Crystal & Symmetry & Functional & Remark & Enthalpy of mixing ΔH_mix from the Pm-3m end members Sr3PbO and Sr3PbS [meV atom⁻¹] \\
\hline
Pb2Sr6SO & No. 225 & LDA & doubtful: it includes the strain energy of another functional's geometry & -5.187 \\